| formula | space group | experimental value | method | result |
|---|---|---|---|---|
| Lu3Ge4 | #63 | - | r2SCAN meta-GGA | density 9.37 g/cm³; energy above competing phases -13 meV/atom; cohesive energy 4.84 eV/atom; states at Fermi level 0.25 per eV per atom |
| α-GeTe | - | density 6.14 g/cm³ | vdW-DF3-opt2 | density 6.07 g/cm³; energy above competing phases -59 meV/atom |
| FeOF | P42/m | FeOF (rutile, P42/mnm): density 4.58 g/cm³ (X-ray density, X-ray cell) | r²SCAN+U | density 4.60 g/cm³; energy above competing phases 2 meV/atom |
| Fe3Zn2Ag5O10 | #12 | - | PBE+U | density 6.46 g/cm³; states at Fermi level 0.47 per eV per atom |
| CuF3 | #167 | - | r2SCAN meta-GGA | density 4.53 g/cm³; energy above competing phases -160 meV/atom; cohesive energy 3.30 eV/atom |
| RbTaO4H2 | #157 | - | DFT (PBEsol) | density 5.78 g/cm³ |
| BeOsYH6 | #216 | - | DFT (PBEsol) | density 6.14 g/cm³; states at Fermi level 0.21 per eV per atom |
| FePd2H2 | I4/mmm | - | r2SCAN meta-GGA | density 9.01 g/cm³; energy above competing phases 103 meV/atom; cohesive energy 3.50 eV/atom; states at Fermi level 0.34 per eV per atom |
| MnNa5S4 | #111 | - | r2SCAN meta-GGA | density 2.10 g/cm³; energy above competing phases 232 meV/atom; cohesive energy 3.03 eV/atom; states at Fermi level 0.73 per eV per atom |
| Zr3AlS6 | #150 | - | r²SCAN+rVV10 | density 3.91 g/cm³; energy above competing phases 170 meV/atom; cohesive energy 5.58 eV/atom; states at Fermi level 0.11 per eV per atom |
| CdHgSrF6 | #174 | - | r²SCAN+rVV10 | density 7.42 g/cm³; energy above competing phases 30 meV/atom; cohesive energy 3.83 eV/atom |
| NbAgF7 | #1 | - | r2SCAN meta-GGA | density 4.49 g/cm³; cohesive energy 4.35 eV/atom |
| Tb4N2Se3 | #12 | - | r2SCAN meta-GGA | density 7.17 g/cm³ |
| Bi2Mg2Eu | #164 | - | r2SCAN meta-GGA | density 6.56 g/cm³; energy above competing phases -136 meV/atom; cohesive energy 2.76 eV/atom |
| CdCo2Mn3O8 | C2/m | - | r2SCAN meta-GGA | density 5.67 g/cm³; energy above competing phases 71 meV/atom; cohesive energy 4.74 eV/atom |
| KAgBi2O4 | C2/m | - | r2SCAN meta-GGA | density 6.61 g/cm³; energy above competing phases 29 meV/atom; cohesive energy 3.61 eV/atom |
| Cu2Ba2H5Br | #194 | - | r²SCAN+rVV10 | density 4.42 g/cm³; energy above competing phases 117 meV/atom; cohesive energy 3.19 eV/atom |
| RbHI2 | #140 | - | r²SCAN+rVV10 | density 3.90 g/cm³; energy above competing phases 11 meV/atom; cohesive energy 2.39 eV/atom |
| HfPt2Si | #194 | - | r2SCAN meta-GGA | density 15.05 g/cm³; cohesive energy 6.63 eV/atom; states at Fermi level 0.67 per eV per atom |
| BaB2O3F2 | P321 | - | r2SCAN meta-GGA | density 4.71 g/cm³; energy above competing phases 55 meV/atom; cohesive energy 6.24 eV/atom |
| OsRhSr2O6 | #87 | - | r2SCAN meta-GGA | density 7.64 g/cm³; energy above competing phases 8 meV/atom; cohesive energy 5.39 eV/atom |
| Cu2TmGe2 | #139 | - | r2SCAN meta-GGA | density 8.99 g/cm³; energy above competing phases -13 meV/atom; states at Fermi level 0.20 per eV per atom |
| BiIrSc | #63 | - | r²SCAN+rVV10 | density 11.06 g/cm³; cohesive energy 5.33 eV/atom; states at Fermi level 0.55 per eV per atom |
| HgSr3 | #63 | - | r2SCAN meta-GGA | density 4.31 g/cm³; cohesive energy 1.76 eV/atom |
| Nb2FeO6 | #136 | - | r2SCAN meta-GGA | density 5.41 g/cm³; cohesive energy 6.41 eV/atom |
| CoLi5O4 | #5 | - | r2SCAN meta-GGA | density 2.83 g/cm³; cohesive energy 4.20 eV/atom |
| Mo3Ge4Si2 | P4/nmm | - | r2SCAN meta-GGA | density 7.67 g/cm³; energy above competing phases 26 meV/atom; cohesive energy 4.87 eV/atom; states at Fermi level 0.12 per eV per atom |
| BaAlSn | P-6m2 | - | r2SCAN meta-GGA | density 4.80 g/cm³; cohesive energy 3.53 eV/atom; states at Fermi level 0.515 per eV per atom |
| HfFe3Ba4O12 | #204 | - | r2SCAN meta-GGA | density 6.96 g/cm³; cohesive energy 5.69 eV/atom |
| Np3SrAs3 | #161 | - | DFT (PBE) | density 9.64 g/cm³; energy above competing phases 109 meV/atom; cohesive energy 4.35 eV/atom; states at Fermi level 2.49 per eV per atom |
| HfPt3 | P63/mmc | - | DFT (PBE) | density 19.28 g/cm³; energy above competing phases 31 meV/atom; cohesive energy 6.80 eV/atom; states at Fermi level 0.16 per eV per atom |
| stannite-type InMn2CuSe4 | #121 | - | r2SCAN meta-GGA | density 5.08 g/cm³; energy above competing phases 5 meV/atom; cohesive energy 3.60 eV/atom |